Computed values

We ran DFT (PBEsol) on Mg3GeO (Imma) and found that its cell volume V is 298.2 Å³ and its number of atoms in the cell is 20.
When Al1 Ga2 In2 N5 (R3m) is calculated with DFT-LDA, the cell volume V (hexagonal axes) is 306.1 Å³ and the number of formula units Z is 3.
We ran PET-OMat-S (machine-learned potential) on Co3 Hf2 Sc2 (R$\bar{3}$m) and found that its cell volume V (hexagonal axes) is 359.7 Å³ and its number of formula units Z is 3.
When hexagonal Co2Ge (P63/mmc) is calculated with r2SCAN meta-GGA, the cell volume V (6 atoms) is 67.10 Å³.
We ran DFT (PBEsol) on Mo1 N6 Nb5 (P$\bar{3}$1m) and found that its cell volume V is 125.6 Å³, its number of formula units Z is 1 and its volume per atom is 10.47 Å³.
When CoNiCu (Imm2) is calculated with MACE-MPA-0 (machine-learned potential), the cell volume V is 67.59 Å³ and the number of atoms in the cell is 6.
When geikielite (magnesium titanium trioxide) (R$\bar{3}$) is calculated with r2SCAN meta-GGA, the cell volume V (hexagonal axes, 30 atoms) is 306.8 Å³.
When Li5 Nb1 Ni2 O8 (P2) is calculated with HSE06 hybrid DFT, the cell volume V is 141.0 Å³, the number of atoms in the cell is 16 and the volume per atom is 8.810 Å³.
We ran r²SCAN+rVV10 on Bi2 In1 Sr1 (P4/mmm) and found that its cell volume V is 122.4 Å³, its number of atoms in the cell is 4 and its volume per atom is 30.61 Å³.
We ran DFT (PBE) on Cs2 Hg2 Mg1 Te4 (I$\bar{4}$2d) and found that its cell volume V (Z = 4) is 2269 Å³ and its volume per atom is 63.04 Å³.
We ran GAM on YV2Ga2 (I4/mmm) and found that its cell volume V is 176.5 Å³ and its number of formula units Z is 2.
When rutile-type cobaltous fluoride is calculated with r2SCAN meta-GGA, the cell volume V (Z = 2) is 69.48 Å³.